Lu3Au/a-HfO2 stack; r²SCAN (remark: a learned potential made the glass; this method failed a lab check: effective work function on HfO₂); eWF: 3.320 eV
baddeleyite-type hafnium oxide, F at the O position paired with Ba at the Hf position; r²SCAN; ε(3-/1-) − E_v: 4.77 eV
NbVPd (P-1); r²SCAN; Nb 4d partial density of states at the Fermi level per eV per Nb atom: 0.76; V 3d partial density of states at the Fermi level per eV per V atom: 1.16; Pd 4d partial density of states at the Fermi level per eV per Pd atom: 0.30
Gd5Co2O12 (P1, #1); HSE; computed E_g (direct): 1.77 eV
Ti6WZn5 (Cmmm, #65); r²SCAN; volume dependence of the magnetic moment, ∂ln m/∂ln V: 11.9; K: 130 GPa
Sn3GeSi6 (Cm), neutral Ge-on-Si antisite (site 1 of 6), 30-atom cell; r²SCAN; mean outward displacement of first-shell atoms from the defect site: 0.035 Å; maximum host-atom displacement: 0.039 Å
P63/mmc Ti(0001) on P63/mmc Be(0001); r2SCAN+rVV10; ideal work of separation: 4.18 J m-2; shortest nearest-neighbour distance across the interface: 2.32 Å; ΔΦ (film relative to the substrate): -0.792 eV
W2RhPt (Pmm2); r²SCAN; average net Bader charge per W atom: 0.79 e; average net Bader charge per Rh atom: -0.60 e; average net Bader charge per Pt atom: -0.97 e
CoInTaS3 (P21/m, #11); r²SCAN; B_0: 40 GPa
Sr2NI (strontium nitride iodide) (R-3m, #166); r2SCAN+rVV10; pressure coefficient of the band gap dE_g/dP: -34.8 meV/GPa; computed band gap volume deformation potential: 1.68 eV; computed logarithmic volume derivative of the minimum direct bandgap: 1.68 eV; K: 48.4 GPa
Cu3Pb (I4/mmm, #139); PET-OMat-S (machine-learned potential); heat of formation: 0.3 eV atom⁻¹
cubic TaC(100) on tetragonal CuAlS2(101); r2SCAN+rVV10 (remark: this method failed a lab check: work of separation); ideal work of separation: 0.971 J m-2
CaAl2O4 (monocalcium aluminate) (P21/m, #11), hole-type charge carriers; HSE06+SOC; Seebeck coefficient at 600 K and a carrier concentration of 1e+18 cm⁻³: 661 uV/K; Seebeck coefficient at 600 K and a carrier concentration of 1e+19 cm⁻³: 463 uV/K; Seebeck coefficient at 600 K and a carrier concentration of 1e+20 cm⁻³: 266 uV/K; Seebeck coefficient at 600 K and a carrier concentration of 1e+21 cm⁻³: 103 uV/K
P2Se7 (P21/c, #14); r2SCAN+rVV10; per-atom electron population of the occupied P(3p) states: 3.0; per-atom electron population of the occupied Se(4p) states: 4.2; mean energy of the filled selenium 4p states measured from the valence band edge: -2.72 eV
AgIn3Sn2 (Cmmm, #65); r²SCAN; Fermi-level DOS including spin-orbit effects: 0.42 per eV per atom
LiNb2Cl6 (C2/m, #12); r2SCAN+rVV10; computed electronic band gap of a single layer: 0.00 eV
CsNa4Ba (F-43m, #216); r²SCAN; computed E_g: 0.0 eV
KPbSb (Pnma); r2SCAN+rVV10; mass density: 5.77 g/cc; crystal binding energy relative to isolated atoms: 2.68 eV atom⁻¹
CrNi3 (P4/mmm, #123); r²SCAN; heat of formation: 0.1 eV atom⁻¹
ScCo3B (Pm-3m); r²SCAN; modulus of rigidity (G): 97 GPa; elastic modulus (E): 244 GPa
Eu4AmO(BO3)3 (Cm, #8); r²SCAN; computed band gap in the semiconducting spin channel: 4.76 eV
α-W(100) on bcc Cr(100); r2SCAN+rVV10; ideal work of separation: 3.97 J m-2; shortest nearest-neighbour distance across the interface: 2.36 Å
Rb2NpSe3 (C2/m, #12); r2SCAN+rVV10; hole effective mass along [010]: 2.4 m0; hole effective mass along [100]: 6.3 m0
Cu3VTe3S (R3m, #160), Cr at the Cu position, optimal growth conditions for forming the defect; r2SCAN with HSE06 band edges; E_f(q = +1, E_F = E_VBM): 1.40 eV; E_f(q = 0, E_F = E_VBM): 1.42 eV; E_f(q = -1, E_F = E_VBM): 2.27 eV
Tm5Ir4Si10 (P4/mbm, #127); r²SCAN; volume: 17 Å³ per atom
Ca2Au3Zn4Ga (P-4m2); r²SCAN; ρλ along the worst axis: 29.0 ×10⁻¹⁶ Ω m²
Sc2MgRh4Zn (R-3m); r²SCAN; quadrupole asymmetry parameter for zinc: 0.00; magnitude of the Zn quadrupole coupling constant: 1.07 MHz; frequency of the uppermost Zn NQR line: 0.321 MHz
MoOCl4 (molybdenum oxytetrachloride) (P-1, #2); HSE; computed E_g: 2.4 eV
half-Heusler ZrPdPb (F-43m, #216), 300 K; r²SCAN; κ_ph: 10 W m⁻¹ K⁻¹; isotopically pure κ_ph: 10 W m⁻¹ K⁻¹; lattice thermal conductivity at a grain size of 100 nm: 4.9 W m⁻¹ K⁻¹; thermal diffusivity α (lattice only): 5.6 mm²/s; volumetric heat capacity at constant volume: 1.79 MJ/(m³ K); heat-capacity-weighted anharmonic linewidth (% of frequency): 0.58
PdVS2(10-10) slab (P-6m2, #187), top layer PdS2, then V; r²SCAN; work function Φ: 5.8 eV
zinc-blende InP (F-43m), Mg on In's site next to N on P's site; HSE; M_tot (q = -1): 0 μB
SbAsS2F2 (Pmn21, #31); rVV10; lowest ω_opt(Γ) (< 0 if imaginary): -147.1 cm-1